formula  space group  method  result
IrBiS  P213  DFT-r2SCAN  unit cell volume 236.6 Å³; number of atoms in the cell 12
monoclinic GaBiO3  Cm  DFT-r2SCAN  unit cell volume (10 atoms) 130.2 Å³
Ni4Ag3In3  P2/m  MACE-MPA-0 (machine-learned potential)  unit cell volume (10 atoms) 174.2 Å³
hexagonal ZnAg4Sr  P-6m2  DFT-HSE06  unit cell volume 130.8 Å³; number of atoms in the cell 6